DFT results

compound & space group & method & remark & result \\
\hline
Cu5FeSe6 & P3m1 & DFT-PBE & another spin order may be lower & magnetic moment 1.61 μB/formula unit \\
Re3Se4Te2 & P-3m1 & rVV10 & another spin order may be lower & total spin moment per formula unit 2.83 μB \\
PrIrP & I41md & DFT-r2SCAN & 4f moments left out & magnetic moment 0.00 μB per formula unit \\
Sr3(BO3)As & P63/mmc & DFT-r2SCAN & - & net moment per formula unit 0.00 μB \\
Ra2ZnIrO6 & Fm-3m & DFT-r2SCAN & - & magnetic moment 0.00 μB per formula unit \\
Ba4BiInO8 & C2/m & DFT-HSE06 & - & magnetic moment 0.00 μB/formula unit \\
C14H8Fe2N6O4S4 & P-1 & DFT (LDA) & other calculations of this phase find no net moment & total magnetic moment 2.00 μB/formula unit \\
Y5Ir3 & P63/mcm & DFT-r2SCAN & - & magnetic moment per formula unit 0.00 μB \\
Tl8B2Se6BrCl & P3m1 & DFT-r2SCAN & - & total spin moment per formula unit 0.00 μB \\
Bi2Sb2Se3 & R-3m & optB86b-vdW & - & magnetic moment 0.00 μB per formula unit \\
Ti7Pd11In2 & Imm2 & DFT-r2SCAN & the magnetic order is undecided & total magnetic moment 1.56 μB per formula unit \\
Pb3O4 & Pbam & DFT-HSE06 & - & net moment 0.00 μB/formula unit \\